First-principles data

Q: What does r²SCAN+rVV10 give for bilayer Pb5S2I6?
A: The work of separation is 0.214 J/m², the shear stiffness is 20.0 GPa/nm and the gap between the layers' outermost nuclei is 0.323 Å.

Q: What does r²SCAN+rVV10 give for monoclinic niobium diarsenide (20-1)/B1 magnesium oxide (100) (remark: this method failed a lab check: work of separation)?
A: The work of separation is 0.45 J/m².

Task: estimate the r²SCAN+rVV10 result for t-HfO₂(001)/B1 potassium fluoride (100).
Answer: work of separation 0.86 J/m², shortest distance across 2.50 Å and interface dipole 2.81 eV

Task: estimate the r²SCAN+rVV10 result for tetragonal SrNb₄O₆(001)/tetragonal Sr₂ZnN₂(001) (remark: this method failed a lab check: work of separation).
Answer: work of separation 1.36 J/m²

Q: What does r²SCAN+rVV10 give for P63/mmc MoTe2(0001) on C2/c Y2GeO5(10-1)?
A: The work of separation is 0.34 J/m², the shortest distance across is 3.14 Å and the interface dipole is -0.42 eV.

Q: What does r²SCAN+rVV10 give for hexagonal magnesium(10-10)/hexagonal sodium peroxide (0001) (remark: this method failed a lab check: work of separation)?
A: The work of separation is 3.27 J/m².

Q: What does r²SCAN+rVV10 give for monoclinic LSO(10-1)/zircon-type hafnium silicate (100)?
A: The work of separation is 1.11 J/m², the shortest distance across is 2.06 Å and the interface dipole is 0.0359 eV.

Q: What does r²SCAN+rVV10 give for cubic LaPd₃(111)/hexagonal YCu₅(0001)?
A: The work of separation is 3.07 J/m², the shortest distance across is 2.63 Å and the contact potential is -1.08 eV.

Q: What does r²SCAN+rVV10 give for monoclinic Ga₄GeO₈(201)/cubic beryllium sulfide (110)?
A: The work of separation is 0.750 J/m², the shortest distance across is 1.56 Å and the interface dipole is -0.360 eV.

Q: What does r²SCAN+rVV10 give for monoclinic niobium diarsenide (20-1)/tetragonal InGaP₂(100) [zincblende (110)] (remark: this method failed a lab check: work of separation)?
A: The work of separation is 1.04 J/m².

Q: What does r²SCAN+rVV10 give for cubic Ir₃Ge₇(110)/orthorhombic Si₂CN₄(100) (remark: this method failed a lab check: work of separation)?
A: The work of separation is 1.26 J/m².

Q: What does r²SCAN+rVV10 give for cubic YMg(100)/cubic barium stannate (100) (remark: this method failed a lab check: work of separation)?
A: The work of separation is 4.81 J/m².

Q: What does r²SCAN+rVV10 give for trigonal AgScSe₂(10-10)/rhombohedral antimony telluride (0001)?
A: The work of separation is 0.31 J/m², the shortest distance across is 2.91 Å and the interface dipole is 0.68 eV.

Q: What does r²SCAN+rVV10 give for tetragonal titanium aluminide (110)/tetragonal barium orthostannate (001) (remark: this method failed a lab check: work of separation)?
A: The work of separation is 1.31 J/m².

Q: What does r²SCAN+rVV10 give for Fm-3m TaN(100) on Fm-3m Cu(100), fit 3?
A: The work of separation is 2.53 J/m², the shortest distance across is 2.28 Å and the contact potential is -1.85 eV.

Task: estimate the r²SCAN+rVV10 result for RuAl(110) on Mo2N(001) (anti-anatase structure) (remark: this method failed its lab check).
Answer: work of separation 3.78 J/m², work of adhesion (at most twice the metal's surface energy) 3.78 J/m² and contact angle 67 degrees

Q: What does r²SCAN+rVV10 give for hexagonal ruthenium(0001)/orthorhombic lead(II) oxide (100) (remark: this method failed a lab check: work of separation)?
A: The work of separation is 1.26 J/m².

Task: estimate the r²SCAN+rVV10 result for the ruthenium(0001)/rhenium diboride-structured rhenium diboride (10−10) interface.
Answer: work of separation 5.20 J/m², work of adhesion (at most twice the metal's surface energy) 5.20 J/m², contact angle 53 degrees and spacing 1.91 Å

Q: What does r²SCAN+rVV10 give for monoclinic hafnium triselenide (10-1)/cubic barium stannate (110)?
A: The work of separation is 0.836 J/m², the shortest distance across is 2.10 Å and the interface dipole is 0.543 eV.

Task: estimate the r²SCAN+rVV10 result for P63mc BeO(11-20) on C2/c BiO2(001).
Answer: work of separation 1.11 J/m², shortest distance across 1.63 Å and interface dipole 0.166 eV

Task: estimate the r²SCAN+rVV10 result for orthorhombic osmium diphosphide (101)/cubic germanium(100).
Answer: work of separation 2.16 J/m², shortest distance across 2.55 Å and interface dipole 0.104 eV

Q: What does r²SCAN+rVV10 give for cubic titanium carbide (100)/monoclinic aluminum niobate (001) (remark: this method failed a lab check: work of separation)?
A: The work of separation is 1.13 J/m².

Q: What does r²SCAN+rVV10 give for body-centered cubic lithium(110)/cubic SrHg(110)?
A: The work of separation is 1.10 J/m², the shortest distance across is 2.81 Å and the contact potential is 0.411 eV.

Task: estimate the r²SCAN+rVV10 result for Pnma Mg2SiO4(101) on Pnma CaH2(001).
Answer: work of separation 1.96 J/m², shortest distance across 1.85 Å and interface dipole -0.58 eV